## trigonal MgCdZn$_4$O$_6$ (space group #156)
MACE-MPA-0 (machine-learned potential) results
unit cell volume: 156.7 Å³
number of formula units Z: 1

## orthorhombic BaSrGeO$_4$ (space group #19)
DFT (PBEsol) results
unit cell volume (28 atoms): 431.2 Å³

## orthorhombic Sr$_2$BiTaO$_6$ (space group #25)
DFT-LDA results
unit cell volume (10 atoms): 161.2 Å³

## monoclinic InGa$_3$O$_6$ (space group #8)
MACE-MPA-0 (machine-learned potential) results
unit cell volume: 237.5 Å³
number of formula units Z: 2
volume per atom: 11.88 Å³

## orthorhombic Cs$_2$LiPuI$_5$ (space group #36)
r2SCAN+U results
unit cell volume: 1679 Å³
number of atoms in the cell: 36
volume per atom: 46.64 Å³

## orthorhombic AcSnH (space group #63)
DFT (r2SCAN) results
unit cell volume (12 atoms): 281.8 Å³

## CsCl-type RuTi
PET-MAD-S 1.6 (machine-learned potential) results
unit cell volume: 29.03 Å³
number of atoms in the cell: 2

## trigonal Ga$_2$NP (space group #156)
DFT (PBE) results
unit cell volume (4 atoms): 64.57 Å³

## tetragonal Li$_2$ZnBr$_4$ (space group #82)
DFT-LDA results
unit cell volume: 343.1 Å³
number of formula units Z: 2

## monoclinic Ag$_5$NiSn$_2$ (space group #6)
DFT (r2SCAN) results
unit cell volume: 141.7 Å³
number of formula units Z: 1

## L12 TaCo$_3$
MACE-MPA-0 (machine-learned potential) results
unit cell volume: 48.78 Å³
number of formula units Z: 1

## orthorhombic Ti$_2$CN (space group #74)
DFT (r2SCAN) results
unit cell volume: 313.0 Å³
number of atoms in the cell: 32
volume per atom: 9.780 Å³

## rhombohedral CdHg$_6$Te$_7$ (space group #160)
DFT (r2SCAN) results
unit cell volume (hexagonal axes): 1490 Å³
number of formula units Z: 3
volume per atom: 35.48 Å³

## monoclinic MnAs$_2$Se$_4$ (space group #12)
r2SCAN+rVV10 results
unit cell volume: 663.6 Å³
number of formula units Z: 4

## monoclinic K$_2$ZrCl$_2$I$_4$ (space group #12)
hybrid DFT (HSE06) results
unit cell volume: 712.9 Å³
number of formula units Z: 2

## SiGe (space group Cmc21)
DFT (PBE) results
unit cell volume: 176.6 Å³
number of formula units Z: 4

## tetragonal NaIn$_3$P$_2$Te$_2$ (space group #115)
DFT (r2SCAN) results
unit cell volume: 251.2 Å³
number of formula units Z: 1

## SiC (space group P3m1)
DFT-LDA results
unit cell volume (10 atoms): 102.2 Å³

## triclinic Sb$_4$SeTe$_5$ (space group #1)
SevenNet-0+D3(BJ) (machine-learned potential) results
unit cell volume: 305.3 Å³
number of formula units Z: 1

## orthorhombic Y$_2$Pd$_4$SnSi$_3$ (space group #38)
DFT (PBEsol) results
unit cell volume: 356.7 Å³
number of atoms in the cell: 20

## wurtzite MgO
DFT (PBEsol) results
unit cell volume (4 atoms): 47.33 Å³

## orthorhombic GeSi$_3$O$_8$ (space group #47)
SevenNet-l3i5 (machine-learned potential) results
unit cell volume: 101.0 Å³
number of formula units Z: 1
volume per atom: 8.420 Å³

## orthorhombic Mn$_2$FePb$_3$ (space group #65)
DFT (r2SCAN) results
unit cell volume: 266.8 Å³
number of formula units Z: 2

## monoclinic HgI$_2$ (space group #12)
r2SCAN+D4 results
unit cell volume: 247.3 Å³
number of formula units Z: 2